## Ga2CrTeO8 [Cmmm]
DFT-PBEsol results
formation energy: -1.66 eV per atom

## La2Si3 [P-1]
DFT-r2SCAN results
formation energy: -0.71 eV per atom

## YMgNi2 [Amm2]
DFT-r2SCAN results
formation energy: -0.24 eV per atom

## HfTiCSb [P-3m1]
DFT-r2SCAN results
formation energy: -0.79 eV per atom